DFT results

tetragonal NiSi in #129, on the lattice of PdSi / DFT-PBEsol / minimum optical phonon frequency ω_min at the Γ point (imaginary modes negative): 120.3 cm⁻¹
tetragonal Sc2TeO6 in #136, F_O defect, site 4f at 0.29 0.29 0 / r2SCAN with HSE06 band edges / ZPL position for hole capture by a center of charge -1: 2.73 eV / reorganisation energy λ for hole capture by a centre of charge -1: 1.08 eV / mean phonon energy ħω for hole capture at q = -1: 72 meV / HR factor S, lower limit (h⁺ capture, charge state -1): 15.0 / classical barrier for nonradiative hole capture in charge state -1: 0.63 eV / PL peak position for radiative hole capture by the -1 charge state: 1.65 eV
RhSi(110) on top of SrTiO3(110) / r2SCAN+rVV10 / minimum atom–atom distance between film and substrate: 1.66 Å / potential step due to the interface dipole: 1.24 eV
cubic ordered In0.75Ga0.25P in #215, V_In defect, in the growth that favours it most / r2SCAN with HSE06 band edges (remark: further charges may be stable) / energy of formation for net charge +3 with the electron chemical potential at the VBM: 1.44 eV / energy of formation for net charge +2 with the electron chemical potential at the VBM: 1.91 eV / energy of formation for net charge +1 with the electron chemical potential at the VBM: 1.95 eV / energy of formation for net charge 0 with the electron chemical potential at the VBM: 3.23 eV / energy of formation for net charge -1 with the electron chemical potential at the VBM: 4.48 eV / energy of formation for net charge -2 with the electron chemical potential at the VBM: 5.24 eV
orthorhombic K2La(NO3)5·2H2O in #43 / DFT-r2SCAN / average on-site force constant of K: 34 N/m / average on-site force constant of La: 194 N/m / average on-site force constant of N: 951 N/m / average on-site force constant of H: 277 N/m / average on-site force constant of O: 405 N/m
YRuIrB2 in I-4m2 / DFT-r2SCAN / elastic constant C11: 350 GPa / elastic constant C12: 106 GPa / elastic constant C13: 43.9 GPa / elastic constant C33: 183 GPa / elastic constant C44: 48.3 GPa / elastic constant C66: 175 GPa
cubic Ti6PdGaN2 in #225 / DFT-r2SCAN / closest Ti–N contact distance: 2.05 Å / closest Ti–Ga contact distance: 2.89 Å / closest Ti–Pd contact distance: 2.89 Å
tetragonal Sr2NiScPO3(110) in #129, terminated by half a layer of NiO2 over Sr2ScPO / DFT-r2SCAN / scalar surface stress ½ Tr f (positive if tensile): -0.3 N/m
SrSb2O6(11-20) on top of ZrSe3(001) / r2SCAN+rVV10 / work per unit area to separate the interface into two free surfaces: 0.293 J/m² / minimum atom–atom distance between film and substrate: 2.93 Å / potential step due to the interface dipole: 0.601 eV
orthorhombic Rb4PdPtH4 in #65 / optB88-vdW / formation energy from the elements: -0.34 eV atom⁻¹
trigonal In3Ga3P4Sb2 in #156 / GAM / cell volume per atom: 27.1 A^3/atom
orthorhombic BaSr3Pd in #36 / r2SCAN+rVV10 / plasma energy ħω_p: 1.64 eV / rms Fermi velocity ⟨v_F²⟩^(1/2): 2.66 ×10⁵ m/s / λ × ρ0: 53.4 ×10⁻¹⁶ Ω m² / lowest free-carrier plasma energy: 1.40 eV / plasma frequency along the direction where it is highest: 1.88 eV / best-axis ρλ: 39.5 ×10⁻¹⁶ Ω m²
Sn2O(CN2) in Pccn, interstitial Sn, in equilibrium with the phases into which the crystal would decompose / r2SCAN with HSE06 band edges (remark: further charges may be stable) / energy of formation for net charge +4 with the electron chemical potential at the VBM: 1.65 eV / energy of formation for net charge +3 with the electron chemical potential at the VBM: 1.27 eV / energy of formation for net charge +2 with the electron chemical potential at the VBM: 0.96 eV / energy of formation for net charge +1 with the electron chemical potential at the VBM: 1.63 eV / energy of formation for net charge 0 with the electron chemical potential at the VBM: 2.14 eV / energy of formation for net charge -1 with the electron chemical potential at the VBM: 4.08 eV
La2NiSn6 in Amm2 / DFT-r2SCAN / closest Ni–Sn contact distance: 2.49 Å / distance between nearest tin atoms: 2.86 Å / closest La–Sn contact distance: 3.32 Å
tetragonal WPt6Ni in #123 / r2SCAN+rVV10 / average DOS within approximately ±0.4 eV of the Fermi level: 0.774 states/eV per atom / spin polarisation of the electronic states near the Fermi level: -27.45 % / largest local magnetic moment (spin contribution): 1.000 μB
rhombohedral ordered Sc0.5In0.25Ga0.25N in #160 / r2SCAN+D3(BJ) / minimum optical phonon frequency ω_min at the Γ point (imaginary modes negative): 108.4 cm⁻¹ / average high-frequency dielectric constant: 8.533 / long-wavelength refractive index n∞ averaged over polarisation directions: 2.921
NaTcMnAs2 in I-4m2 / DFT-HSE06 / calculated energy band gap: 0.00 eV
monoclinic MgIn2F4(100) in #15, terminated by In over F / DFT-r2SCAN / onset of empty surface states below the bulk CB edge: 0.21 eV / scalar surface stress ½ Tr f (positive if tensile): 0.1 N/m
Sr2Sb2O2S3 in C2/m, electrons / r2SCAN with spin–orbit coupling / peak τ-scaled power factor σS²/τ at room temperature: 12 ×10¹⁰ W/(m K² s) / peak τ-scaled power factor σS²/τ at 600 K: 28 ×10¹⁰ W/(m K² s) / peak τ-scaled power factor σS²/τ at 900 K: 42 ×10¹⁰ W/(m K² s)
rhombohedral BaSrRhGe(11-20) in #160, 4.3 Å film / mBEEF (remark: doubtful) / average DOS within approximately ±0.2 eV of the Fermi level: 0.814 states/eV per atom
orthorhombic Hg2BeTe3 in #36 / r2SCAN+rVV10 / cell volume per atom: 29.8 A^3/atom
RbZn2I5 in C2 / DFT-HSE06 / calculated energy band gap: 4.06 eV
cubic ordered Mg0.25Zn0.75S in #215, temperature: 300, mass of: Mg, mass: 9.0 / Boltzmann equation in r2SCAN, with Mg's mass set to 9 / Tr(κph)/3 at room temperature from the phonon Boltzmann equation at the r2SCAN level, with one atomic species assigned a different mass: 17.20 W m-1 K-1 / largest principal value of the r2SCAN BTE lattice thermal conductivity tensor at room temperature with the mass of one element artificially altered: 17.20 W m-1 K-1 / lowest directional κL at room temperature (r2SCAN, phonon BTE, mass of one element altered): 17.20 W m-1 K-1 / lattice thermal conductivity anisotropy κ_max/κ_min at room temperature with one element's mass changed (BTE, r2SCAN): 1.00 / direction-averaged κL at room temperature without isotope scattering (r2SCAN phonon BTE, modified atomic mass for one element): 18.04 W m-1 K-1 / mean phonon Γ/ω at room temperature (r2SCAN BTE, atomic mass of one species altered): 1.14 %
gamma-CuI in F-43m / r2SCAN+rVV10 / mean Bader basin volume V_Bader of Cu: 16.4 Å3 / mean Bader basin volume V_Bader of I: 37.1 Å3
orthorhombic CaAlPO in #26 / DFT-r2SCAN / powder d_eff: 1.55 pm/V / largest second-harmonic generation d coefficient for all-parallel polarisations: 3.07 pm/V / Miller coefficient: 0.025 pm/V
rhombohedral AuGaO2 in #166 / DFT-r2SCAN / closest Ga–O contact distance: 2.00 Å / closest Au–O contact distance: 2.09 Å
cubic Y2CuAl in #225 / DFT-r2SCAN / interband part of Im ε(ω) at a photon energy of 0.5 eV: 65 / interband part of Im ε(ω) at a photon energy of 0.75 eV: 30 / interband part of Im ε(ω) at a photon energy of 1 eV: 15 / interband part of Im ε(ω) at a photon energy of 1.25 eV: 23 / interband part of Im ε(ω) at a photon energy of 1.5 eV: 22 / interband part of Im ε(ω) at a photon energy of 2 eV: 16
tetragonal ordered GaSb0.5As0.5 in #122, C_Sb defect / DFT-HSE06 / (0/1-) charge transition level above the VBM: 0.01 eV / (0/1-) charge transition level below the CBM: 1.05 eV
CaIn2P2 in R-3m, at 600 K / r2SCAN+rVV10 / lattice contribution to the thermal conductivity parallel to a: 3.4 W m-1 K-1 / κL along b: 3.4 W m-1 K-1 / lattice thermal conductivity along the c axis: 3.6 W m-1 K-1
trigonal NaLi2LaAs2 in #164 / DFT-r2SCAN / E above hull: 0.0 meV atom⁻¹ / cohesive energy Ec: 3.44 eV atom⁻¹ / ρ: 4.37 g/cm^3
monoclinic ordered ZnSiAs1.5P0.5 in #5, at 300 K / DFT-r2SCAN / wavenumber below which modes carry 50% of the heat in a polycrystal with 100 nm grains: 69 cm⁻¹ / wavenumber below which modes carry 90% of the heat in a polycrystal with 100 nm grains: 160 cm⁻¹
rhombohedral SbInSe3 in #161 / DFT-PBEsol / minimum optical phonon frequency ω_min at the Γ point (imaginary modes negative): 32.79 cm⁻¹